[HSE06] monoclinic hafnium(IV) oxide, (Sn_Hf–Cu_i) defect complex (remark: some electrons of Sn_Hf–Cu_i(-3) may be the host's own; the host may rearrange around Sn_Hf–Cu_i(-3)): metastable (−2/−3) charge transition level above the VBM = 5.02 eV, metastable (−2/−3) charge transition level below the CBM = 0.67 eV